{"compound": "Mg4Zn2S4TeSe", "space_group": "Cm", "method": "PET-OMAD-S+D3(BJ) (machine-learned potential)", "conventional cell volume [Å³]": 544.3, "number of atoms in the cell": 24}
{"compound": "BrPZn2", "space_group": "P-6m2", "method": "LDA", "volume of the conventional unit cell [Å³]": 82.93, "number of atoms in the cell": 4}
{"compound": "Al2LaPt3", "space_group": "Cmcm", "method": "MACE-MPA-0 (machine-learned potential)", "unit cell volume [Å³]": 463.4, "number of atoms in the cell": 24, "volume per atom [Å³]": 19.31}
{"compound": "C14H4Cl2N2O6", "space_group": "P21/c", "method": "r2SCAN+rVV10", "unit-cell volume (Z = 2) [Å³]": 643.4}
{"compound": "Na3NO4", "space_group": "R3c", "method": "r²SCAN", "unit cell volume (hexagonal axes, Z = 6) [Å³]": 541.4, "volume per atom [Å³]": 11.28}
{"compound": "Ni2P2O6·10H2O", "space_group": "Cm", "method": "r2SCAN+rVV10", "cell volume V [Å³]": 628.0, "number of formula units Z": 2}
{"compound": "Al6C10Hf3Zr3", "space_group": "P-3m1", "method": "GGA-PBEsol", "unit-cell volume [Å³]": 262.1, "number of atoms in the cell": 22, "volume per atom [Å³]": 11.91}
{"compound": "CsHf8Sb4Te8", "space_group": "P-6m2", "method": "r2SCAN+rVV10", "cell volume (21 atoms) [Å³]": 730.4, "volume per atom [Å³]": 34.78}
{"compound": "NbP2Sc", "space_group": "R3m", "method": "optPBE-vdW", "conventional cell volume (hexagonal axes, Z = 3) [Å³]": 210.0}
{"compound": "B2C2La", "space_group": "P4/mbm", "method": "r²SCAN", "unit cell volume [Å³]": 116.1, "number of formula units Z": 2, "volume per atom [Å³]": 11.61}
{"compound": "C5NbTa4", "space_group": "I4/m", "method": "SevenNet-l3i5 (machine-learned potential)", "unit cell volume [Å³]": 225.8, "number of atoms in the cell": 20}
{"compound": "LaGdI6", "space_group": "R3", "method": "r2SCAN+rVV10", "cell volume V (hexagonal axes, Z = 3) [Å³]": 1083}